Calculated properties

Np2AmO6 in P-3m1 by r2SCAN+U -> reflectance (450 nm) 15 %, reflectance (550 nm) 16 %, reflectance (633 nm) 18 %, reflectance (650 nm) 19 %
Ca2ScUO6 in P21/c by r2SCAN+U -> electron mass (at 7° from the normal to the ab plane) 1.6 m_e, electron mass (along b) 2.0 m_e, electron mass (at 7° from a) 2.4 m_e
Hf2As2Se in P-3m1 by HSEsol (remark: doubtful: the gap is so narrow that the bands may be crossed or inverted) -> calculated band gap 0.13 eV
TlFeSe2 in C2/m by r2SCAN+rVV10 -> bulk modulus 26 GPa